We ran PBEsol on Ta₂TiVSi₄ (P2/m) and found that its unit cell volume is 126.9 Å³ and its number of atoms in the cell is 8.
When Ir₂HgGa (P4/mmm) is calculated with PBEsol, the unit cell volume (4 atoms) is 61.28 Å³ and the volume per atom is 15.32 Å³.